- orthorhombic SiS (silicon monosulfide) (Pnma): vdW-DF-cx net moment 0.00 μB per atom
- TlSe (I4/mmm): DFT-r2SCAN net moment 0.00 μB per atom
- trigonal Mn2C (P-31m): DFT-r2SCAN net moment 1.76 μB per atom
- rhombohedral Li3Sr8Cu2Si4I2Cl3 (R-3m): r2SCAN+rVV10 net moment 0.00 μB per atom
- TiP-type zirconium monoarsenide (P63/mmc): r2SCAN+rVV10 net moment 0.00 μB per atom
- hexagonal Cs12O3Cl5 (P-62m): r2SCAN+rVV10 net moment 0.04 μB per atom
- L10 FeNi: DFT-HSE06 net moment 1.80 μB per atom [expt.: Fe0.5Ni0.5 (alloy, Fm-3m): saturation moment per atom 1.56 μB (single crystal, 300 K, disordered, volume magnetization)]
- BaNaNiF6 (C2): DFT-PBEsol net moment 0.11 μB per atom
- tetragonal FeIn2S4 (iron thioindate) (I-42m): r2SCAN+rVV10 net moment 0.00 μB per atom
- orthorhombic SrNbWO6 (Pnma): DFT-r2SCAN net moment 0.00 μB per atom
- tetragonal Fe4Pd3Ni (I4/mmm), under biaxial strain of -0.8% in the (001) plane: DFT-r2SCAN net moment 1.71 μB per atom
- tetragonal K2AcRu2O7 (I4/mmm): DFT-r2SCAN net moment 0.00 μB per atom